First-principles data

| Compound | Symmetry | Theory | Result |
|---|---|---|---|
| monoclinic C10H14 | No. 14 | r2SCAN+rVV10 | electron m* (∥ c) 1.0 m₀; effective electron mass in the b direction 2.2 m₀; electron effective mass perpendicular to the bc plane 23 m₀ |
| Tl2TcBr2Cl4 | I4/mmm | r2SCAN+rVV10 | me* in the ab plane 1.9 m₀; electron m* (∥ c) 10 m₀ |